Formula, Space group, Functional, Remark, Magnetic moment per formula unit [μB]
CaIrFeGe2, F222, r2SCAN meta-GGA, another spin order may be lower, 2.79
PtAg, P-6m2, r2SCAN meta-GGA, -, 0.00
CrFeCoSi, F-43m, DFT (PBEsol), -, 2.49
CsPoF5, P4mm, r2SCAN meta-GGA, -, 0.00
TiNi7, P-6m2, DFT-LDA, -, 1.01
Hf2ZrV2Se10, C2/m, r2SCAN+D3(BJ), another spin order may be lower, 2.35
Hg(C5H3N6)2·2H2O, P21/c, r2SCAN+rVV10, -, 0.00
Mg3V2O5, P21/m, r2SCAN+U, -, 0.00